Computed values

Na<sub>3</sub>NiH<sub>5</sub> (Cmcm), (1 0 0) face, outermost layer NaH, subsurface NaNiH<sub>3</sub> by r2SCAN => calculated E<sub>g</sub>,surf 0.58 eV
Hg<sub>2</sub>MnPN<sub>4</sub> (Fmm2) by PBEsol => bulk modulus B 159 GPa
MgHgS<sub>2</sub> (Pmc2<sub>1</sub>), (0 1 0) face, 21.0-Å-thick slab by r2SCAN => surface energy γ 0.25 J/m^2
BeMgSn<sub>2</sub>As<sub>4</sub> (I-4) by PBEsol (remark: doubtful) => lattice thermal conductivity at 300 K, averaged over x, y and z 11.89 W m⁻¹ K⁻¹, κ<sub>ph</sub>(300 K) perpendicular to the c axis 12.00 W m⁻¹ K⁻¹, c-axis κ<sub>lat</sub> at 300 K 11.68 W m⁻¹ K⁻¹, average lattice thermal conductivity of the isotopically pure crystal at 300 K 12.20 W m⁻¹ K⁻¹